Simulation summary

PET-OMAD-S (machine-learned potential) predicts that PdCaF6 (R-3) has a unit cell volume (hexagonal axes, 24 atoms) of 354.4 Å³.
r2SCAN meta-GGA predicts that K3BaSi8 (No. 191) has a unit cell volume of 299.0 Å³, a number of atoms in the cell of 12 and a volume per atom of 24.92 Å³.
r²SCAN+rVV10 gives MnRh2In (No. 166) a unit cell volume (hexagonal axes) of 181.1 Å³ and a number of atoms in the cell of 12.
rVV10 gives selenium(IV) oxide (No. 15) a unit cell volume (Z = 4) of 187.4 Å³.
PET-OMat-S (machine-learned potential) predicts that BaPt2P3 (P21/c) has a unit cell volume (24 atoms) of 554.3 Å³.
r²SCAN+rVV10 gives Tl2HgBr4 (No. 123) a unit cell volume of 214.1 Å³ and a number of atoms in the cell of 7.
MS1 predicts that BaPd2P2 (I4/mmm) has a unit cell volume of 210.5 Å³, a number of formula units Z of 2 and a volume per atom of 21.05 Å³.
DFT-LDA gives L10 PtFe (No. 123) (remark: not the ground state) a unit cell volume (Z = 1) of 25.82 Å³.
r²SCAN+U gives LiV4O10 (No. 31) a unit cell volume of 366.9 Å³, a number of atoms in the cell of 30 and a volume per atom of 12.23 Å³.
r2SCAN meta-GGA predicts that VTcAl (No. 107) has a unit cell volume (6 atoms) of 84.36 Å³.
DFT (PBEsol) predicts that Y4HgS2 (Cmcm) has a unit cell volume of 667.8 Å³, a number of formula units Z of 4 and a volume per atom of 23.85 Å³.
DFT-LDA gives PbSn3Te4 (No. 65) a unit cell volume of 495.1 Å³ and a number of formula units Z of 2.
DFT (PBE) gives K5AuO2I2 (No. 55) a unit cell volume of 584.6 Å³ and a number of atoms in the cell of 20.
r²SCAN+rVV10 gives GeSiC2 (No. 187) a unit cell volume of 60.16 Å³ and a number of formula units Z of 1.
DFT (PBE) gives CoZrP2 (No. 129) a unit cell volume (8 atoms) of 115.2 Å³.
MACE-MPA-0 (machine-learned potential) gives BaPb2V6O18 (No. 5) a unit cell volume of 874.7 Å³, a number of atoms in the cell of 54 and a volume per atom of 16.20 Å³.
r2SCAN meta-GGA gives RaBaPbO4 (No. 123) a unit cell volume (Z = 2) of 255.5 Å³.
DFT (PBEsol) gives TiPdZnAl (No. 216) a unit cell volume (Z = 4) of 234.0 Å³ and a volume per atom of 14.63 Å³.
HSE06 hybrid DFT gives In4As3P (No. 8) a unit cell volume of 444.2 Å³ and a number of formula units Z of 2.
r2SCAN meta-GGA predicts that Nb25S48 (Cm) has a unit cell volume (Z = 2) of 2926 Å³.
DFT (PBEsol) gives indium(III) antimonide (No. 141) a unit cell volume (8 atoms) of 209.4 Å³ and a volume per atom of 26.18 Å³.
r2SCAN meta-GGA predicts that L10 NiPt (No. 123) has a unit cell volume of 25.96 Å³, a number of formula units Z of 1 and a volume per atom of 12.98 Å³.
r2SCAN meta-GGA gives YZnNiGe2 (No. 119) a unit cell volume (Z = 2) of 167.6 Å³ and a volume per atom of 16.76 Å³.
MACE-MPA-0 (machine-learned potential) gives Hf3SiNb2N6 (No. 164) a unit cell volume of 132.4 Å³ and a number of atoms in the cell of 12.